RbMg(NH)(NH2) (space group Pnma) | HSE06 hybrid DFT | calculated minimum vertical gap between the valence and conduction bands: 3.18 eV | calculated band gap including spin-orbit coupling: 3.18 eV
Ta2WRu5B2 (space group P4/mbm) | r2SCAN meta-GGA | avg. Bader charge (Ta): 1.40 e | avg. Bader charge (W): 0.68 e | avg. Bader charge (Ru): -0.59 e | avg. Bader charge (B): -0.26 e
indium oxybromide/In2Se3-down heterobilayer | r2SCAN+rVV10 with HSE06 band edges | CBM of InOBr relative to In2Se3-down: -0.301 eV
weberite-type La3TaO7 | r2SCAN meta-GGA | V_zz(Ta): 12.6 ×10²¹ V/m² | η of the EFG at Ta: 0.54 | size of the Ta NMR quadrupolar coupling C_Q: 967 MHz | highest Ta NQR frequency: 201 MHz
Sr2MgWO6 (space group Fm-3m) | r2SCAN meta-GGA | ρ: 6.43 g/cc | cohesive energy: 6.04 eV atom⁻¹
LiSmEu2O4 (space group Pnma), at 600 K | r2SCAN meta-GGA | phonon thermal conductivity (κ_ph): 1.5 W/mK | lattice thermal conductivity without isotope scattering: 1.6 W/mK | κ_L at 100 nm grain size: 1.4 W/mK | thermal diffusivity α (lattice only): 0.56 mm²/s | C_V: 2.78 MJ/(m³ K) | anharmonic phonon linewidth as a percentage of phonon frequency (weighted by heat capacity): 7.2
trirutile ZnSb2O6, substitutional Cl on the O site (ClO), site 4f at 0.31 0.31 0 | r2SCAN with HSE06 band edges | ε(+1/0) − E_v: 2.74 eV | E_c − ε(+1/0): 0.02 eV
K2NiVSe4 (space group Fddd) | r2SCAN+rVV10 | V_zz(Se): 9.18 ×10²¹ V/m² | η of the EFG at Se: 0.52
ordered Y3GeTe0.5S1.5 (space group C2/m) | r2SCAN meta-GGA | V_zz(Ge): -0.76 ×10²¹ V/m² | η of the EFG at Ge: 0.77 | size of the Ge NMR quadrupolar coupling C_Q: 3.58 MHz | highest Ge NQR frequency: 0.567 MHz | V_zz(Te): 4.45 ×10²¹ V/m² | η of the EFG at Te: 0.50
Cd2Zn2S3Se (space group R3m) | HSE06 hybrid DFT | atomic volume: 23.5 Å³ per atom
amorphous aluminum-oxygen (40 at.% Al and 60 at.% O), substitutional Ta on the Al site (TaAl) | HSE06 hybrid DFT (remark: this method missed its lab check; a learned potential made the glass; often inside a band) | σ[ε_vert(+1→0) − E_VBM] over sites: 0.14 eV | σ[ε_vert(0→-1) − E_VBM] over sites: 0.31 eV
SmCu4Hg (space group F-43m) | r2SCAN meta-GGA | E_form: -0.24 eV atom⁻¹
SnBrCl (space group Cmmm) | DFT (PBEsol) | calculated E_gap: 1.40 eV
MnTiSe3 (space group C2/m) | r2SCAN meta-GGA | total magnetic moment per atom: 0.00 μB/atom
LiRhS2 (space group P-3m1), at 300 K | r2SCAN meta-GGA | median phonon group velocity (heat-carrying modes, κ_max direction): 3.1 km s⁻¹ | median heat-carrier lifetime in the most thermally conductive direction: 6.5 ps
ordered Ba1.5Sr0.5MgTeO6 (space group R3m) | r2SCAN meta-GGA | modulus of rigidity (G): 82.7 GPa | elastic modulus: 204 GPa | Poisson's ratio: 0.23 | ρ: 6.25 g/cc | bulk modulus −V(∂P/∂V): 128 GPa | Ranganathan–Ostoja-Starzewski anisotropy index: 0.31